DFT results

ThNF (R-3m), N vacancy, in the growth that favours it most | r²SCAN with HSE06 band edges | defect formation enthalpy with the Fermi energy at midgap: -0.04 eV
AlSr (R-3m) | r²SCAN+rVV10 | ρλ product along the least favorable axis: 83.6 ×10⁻¹⁶ Ω m²
YRu2GeC (Cmcm), La substituting for Y, 25% La | r²SCAN | a: 3.912 Å | b: 11.11 Å | c: 7.277 Å | average nearest-neighbor distance at the 4-coordinate dopant site: 2.797 Å | volumetric strain based on volume per atom: 1.696 %
ZnFe<sub>14</sub>Cr (Cmmm) | r²SCAN | absolute value of the nuclear quadrupole coupling constant of zinc: 7.05 MHz | frequency of the uppermost Zn NQR line: 2.10 MHz
W<sub>3</sub>V<sub>3</sub>B<sub>4</sub> (Amm2) | r²SCAN | density of states at the Fermi level: 0.46 per eV per atom
BiTl<sub>2</sub>Cs (Pmmn) | r²SCAN+rVV10 | Drude plasma frequency: 1.00 eV | rms band velocity at the Fermi level: 4.77 ×10⁵ m/s | figure of merit ρ<sub>0λ</sub>: 247 ×10⁻¹⁶ Ω m² | smallest principal plasma frequency: 0.59 eV | maximum plasma frequency: 1.22 eV | best-axis ρλ: 190 ×10⁻¹⁶ Ω m²
YU3P4 (Cmmm) | r²SCAN | absorptive part ε<sub>2</sub> of the interband dielectric function averaged from 800 to 2500 nm: 14
SnCdCu<sub>2</sub>S<sub>4</sub> (Pmn2<sub>1</sub>), Cd-site In (In<sub>Cd</sub>), at the allowed chemical potentials that minimize its formation energy | r²SCAN with HSE06 band edges | E<sub>f</sub>(q = +1, E<sub>F</sub> = E<sub>VBM</sub>): -0.34 eV | E<sub>f</sub>(q = 0, E<sub>F</sub> = E<sub>VBM</sub>): 0.78 eV
interface between CaSi and Si(110), with Y segregation | r²SCAN with HSE06 band edges (remark: this method failed its lab check) | electron Schottky barrier: 0.57 eV | hole Schottky barrier: 0.54 eV
PbZrSn<sub>2</sub>O<sub>6</sub> (P4mm), 5 GPa | SCAN | volume per atom: 14 Å^3/atom
Al<sub>8</sub>Ir<sub>4</sub>V<sub>3</sub> (Pm-3m) | r²SCAN | Drude plasma frequency: 3.86 eV | rms band velocity at the Fermi level: 3.90 ×10⁵ m/s | figure of merit ρ<sub>0λ</sub>: 15.2 ×10⁻¹⁶ Ω m² | spin polarization of the current: -27 %
In<sub>2</sub>PbS<sub>4</sub> (Pnma) | r²SCAN (remark: without LO-TO splitting) | highest optical phonon frequency at Γ: 328 cm⁻¹
B<sub>4</sub>P<sub>3</sub>As (Amm2) | GFN1-xTB (tight binding) (remark: doubtful) | conduction-band effective mass: 0.44 m₀
AgY<sub>2</sub>O<sub>4</sub> (I4/mmm) | r²SCAN (remark: has imaginary modes) | min. phonon freq. (imag. as negative): -267 cm⁻¹
Ni3Sn4 on InGaAs2(001) | r²SCAN | interfacial energy σ: 0.94 J/m^2
Au<sub>2</sub>LaSbAs (P4/nmm) | r²SCAN+SOC | ΔE<sub>f</sub>: -0.6 eV per atom